First-principles data

Task: estimate the HSE06+SOC result for free holes in MgSc2SnO6 [No. 146].
Answer: largest ratio of power factor to scattering time at 300 K 30 ×10¹⁰ W/(m K² s), largest ratio of power factor to scattering time at 600 K 33 ×10¹⁰ W/(m K² s) and largest ratio of power factor to scattering time at 900 K 30 ×10¹⁰ W/(m K² s)

Q: What does r²SCAN+SOC give for free holes in diselenium pentoxide [No. 14]?
A: The largest ratio of power factor to scattering time at 300 K is 7.2 ×10¹⁰ W/(m K² s), the largest ratio of power factor to scattering time at 600 K is 11 ×10¹⁰ W/(m K² s) and the largest ratio of power factor to scattering time at 900 K is 12 ×10¹⁰ W/(m K² s).

Q: What does HSE06+SOC give for n-type carriers in half-Heusler TaRuSb?
A: The largest ratio of power factor to scattering time at 300 K is 11 ×10¹⁰ W/(m K² s), the largest ratio of power factor to scattering time at 600 K is 37 ×10¹⁰ W/(m K² s) and the largest ratio of power factor to scattering time at 900 K is 67 ×10¹⁰ W/(m K² s).

Task: estimate the HSE06+SOC result for n-type carriers in FeSi-type RhSn.
Answer: largest ratio of power factor to scattering time at 300 K 1.8 ×10¹⁰ W/(m K² s), largest ratio of power factor to scattering time at 600 K 2.6 ×10¹⁰ W/(m K² s) and largest ratio of power factor to scattering time at 900 K 3.1 ×10¹⁰ W/(m K² s)

Task: estimate the HSE06+SOC result for n-type carriers in potassium nickel(IV) periodate [No. 149].
Answer: largest ratio of power factor to scattering time at 300 K 16 ×10¹⁰ W/(m K² s), largest ratio of power factor to scattering time at 600 K 22 ×10¹⁰ W/(m K² s) and largest ratio of power factor to scattering time at 900 K 23 ×10¹⁰ W/(m K² s)

Task: estimate the r²SCAN+SOC result for free holes in LiTbGe [No. 189] (remark: The undoped crystal's own electrons and holes change the coefficient by 10 μV/K or more up to 10²⁰ per cm³ at 300 K, up to 10²⁰ at 600 K and up to 10²¹ at 900 K, and the second set's often at heavier doping and lower temperature too. Those values, of which some even have their sign reversed, hang on the overlap, and on giving electrons and holes the same relaxation time. r2SCAN can close a real gap. In the DFT code and without spin-orbit coupling, HSE06 gives these bands no gap).
Answer: largest ratio of power factor to scattering time at 300 K 8.8 ×10¹⁰ W/(m K² s), largest ratio of power factor to scattering time at 600 K 23 ×10¹⁰ W/(m K² s) and largest ratio of power factor to scattering time at 900 K 38 ×10¹⁰ W/(m K² s)

Q: What does HSE06+SOC give for holes in C2H3AgN4 [C2/c]?
A: The largest ratio of power factor to scattering time at 300 K is 13 ×10¹⁰ W/(m K² s), the largest ratio of power factor to scattering time at 600 K is 13 ×10¹⁰ W/(m K² s) and the largest ratio of power factor to scattering time at 900 K is 12 ×10¹⁰ W/(m K² s).

Task: estimate the r²SCAN+SOC result for n-type carriers in BiAlF6 [No. 148] (remark: The electrons are so heavy that they may hop rather than move in bands, which the calculation assumes).
Answer: largest ratio of power factor to scattering time at 300 K 14 ×10¹⁰ W/(m K² s), largest ratio of power factor to scattering time at 600 K 11 ×10¹⁰ W/(m K² s) and largest ratio of power factor to scattering time at 900 K 7.9 ×10¹⁰ W/(m K² s)